First-principles data

BaSr7Ac8Ga8Ti8O48 in F-43m, gap: own, wavelength: 266, thickness: 500 by an independent-particle absorption spectrum (r²SCAN, shifted to PBE0's gap) => computed height of the onset of absorption above the band gap 0.14 eV, refractive index at 266 nm 2.27, birefringence at 266 nm 0.000
La3NiIn in C2/m by DFT-r2SCAN => interband ε2 (3 eV) 12, interband ε2 (5 eV) 5.4
Mg3Cd3S4Se2 in P3m1, +1.5% biaxial strain in the (0001) plane by PBEsol+D3 => hole mass (harmonic mean over directions) 0.485 m_e
Ca3La2UP6 in C2/m by r²SCAN+rVV10 => field gradient Vzz (La) 4.85 ×10²¹ V/m², field gradient's asymmetry (La) 0.07, quadrupole coupling size (La) 24.1 MHz, highest NQR line (La) 5.17 MHz
Ga4SiTe4 (101) surface in I-4 by DFT-r2SCAN => surface energy 0.49 J/m²
Ba4ZrAs4 in P42/nmc by r²SCAN+rVV10 => bulk over shear modulus 2.40, longitudinal sound speed 3.55 km/s, transverse sound speed 1.84 km/s, mean sound speed 2.05 km/s, Debye temperature 187 K, minimum lattice thermal conductivity 0.37 W/(m K)
Sr2WN3 in C2/c by DFT-r2SCAN => nearest neighbours (W–N) 1.85 Å, nearest neighbours (Sr–N) 2.60 Å
SrCa3Cu in P21/m by DFT-r2SCAN => shear modulus 6.7 GPa, Young's modulus 17.6 GPa, Poisson ratio 0.32, density 2.32 g/cm³, hydrostatic bulk modulus 15.8 GPa, universal anisotropy index 2.0
ZnV3O7 in P-1 by r²SCAN+U => rms displacement along one axis at 298 K (Zn) 0.097 Å, rms displacement along one axis at 298 K (V) 0.093 Å, rms displacement along one axis at 298 K (O) 0.086 Å
Sr2AuAg in P4/mmm by DFT-PBEsol (remark: without LO-TO splitting) => highest zone-center phonon frequency 134 cm⁻¹
Sn2(PO4)2(SO4) in Cc by DFT-r2SCAN => mean Bader basin volume (Sn) 9.4 Å³, mean Bader basin volume (P) 2.7 Å³, mean Bader basin volume (S) 3.3 Å³, mean Bader basin volume (O) 16.1 Å³
Bi2SF4 in P42/mnm by DFT-r2SCAN => distance to the next valence band 0.00 eV
sinoite (disilicon dinitride oxide), electron carriers by HSE06+SOC => Seebeck coefficient at 600 K (doping 1e+18 per cm³) -484 μV/K, Seebeck coefficient at 600 K (doping 1e+19 per cm³) -289 μV/K, Seebeck coefficient at 600 K (doping 1e+20 per cm³) -117 μV/K
HfVO4 in I41md by r²SCAN+U => hole mass (in the ab plane) 2.7 m_e, hole mass (along c) 1.3 m_e
Ga2(SeO3)3 (gallium selenite) in P63/m by DFT-r2SCAN => electron density of states mass 0.62 m_e, effective density of conduction states at 300 K 1.2e+19 per cm³, distance to the next conduction band 0.36 eV, hole mass 12 m_e, hole density of states mass 23 m_e, effective density of valence states at 300 K 2.8e+21 per cm³
LaCo5Si3 in Cmcm by DFT-r2SCAN => elastic constant (C11) 229 GPa, elastic constant (C12) 56.9 GPa, elastic constant (C13) 117 GPa, elastic constant (C22) 277 GPa, elastic constant (C23) 114 GPa, elastic constant (C33) 231 GPa
Mg3Nb6O11 (0001) surface in P-3m1, outermost layer half a layer of Mg, subsurface Mg and 3 O by DFT-r2SCAN => work function 3.20 eV
Ag2RuF6 in P4/mnc by DFT-r2SCAN => field gradient Vzz (Ag) 9.23 ×10²¹ V/m², field gradient's asymmetry (Ag) 0.47, field gradient Vzz (Ru) 18.6 ×10²¹ V/m², field gradient's asymmetry (Ru) 0.00, quadrupole coupling size (Ru) 207 MHz, highest NQR line (Ru) 62.0 MHz
CaBiO2(NO3) in Imm2 by DFT-r2SCAN => r2SCAN gap without the coupling 2.80 eV
C7H7IN2O in C2/c by r²SCAN+rVV10 => mean Bader basin volume (C) 10.2 Å³, mean Bader basin volume (H) 4.9 Å³, mean Bader basin volume (O) 16.8 Å³, mean Bader basin volume (N) 12.9 Å³, mean Bader basin volume (I) 44.4 Å³
(H3O)K(HSO4)2 in P21/c by DFT-r2SCAN => nearest neighbours (H–O) 1.00 Å, nearest neighbours (S–O) 1.44 Å, nearest neighbours (K–O) 2.70 Å
Cs2LiSb in F-43m by MACE-MPA-0+D3(BJ) (machine-learned potential) (remark: without LO-TO splitting) => highest zone-center phonon frequency 140 cm⁻¹
Cu8AuZn4 in Pmm2 by DFT-r2SCAN => permittivity at 633 nm (ε1) -16, permittivity at 633 nm (ε2) 8.9
UOBr2 in Cm by r²SCAN+rVV10 shifted to the HSE06 gap => computed onset above band gap 0.01 eV, onset of direct absorption at 10 per μm 2.51 eV, direct absorption at 589 nm 0.00 per μm, efficiency of an ideal solar cell 0.5 μm thick by direct absorption 12.8 %
SrRuF5 in C2/c by DFT-r2SCAN => volume 16.6 Å³ per atom
BaCrP2O7 in P-1 by DFT-HSE06 => computed least direct gap 4.73 eV
BaSrPd2Zn2 in P-3m1 by DFT-r2SCAN (remark: doubtful) => density of states within about 0.2 eV of the Fermi level 0.466 states/eV per atom
MgRuTeO6 in P42nm by r²SCAN shifted to the HSE06 gap => refractive index at long wavelengths 2.29, electronic permittivity 5.26, refractive index at 589 nm 2.44, birefringence at long wavelengths 0.250, birefringence at 589 nm 0.334, onset of direct absorption at 1 per μm 2.54 eV
HfMoP (10-10) surface in P-62m, outermost layer Hf, subsurface P by DFT-r2SCAN => outer atoms move out from slab middle (Hf) -0.19 Å
Cs3ThU2Te6 in C2/m by r²SCAN+rVV10 => magnetisation 0.16 T, spin polarisation at Fermi level 43 %
La2MnO6 in C2/c by r²SCAN+U => isochoric specific heat at 298 K 0.411 J/(g K)
Al (aluminum) in Fm-3m by DFT-r2SCAN => shear modulus 42 GPa, Young's modulus 110 GPa [lab value: shear modulus = 25 GPa, Young's modulus = 68.9 GPa (fcc, 298 K)]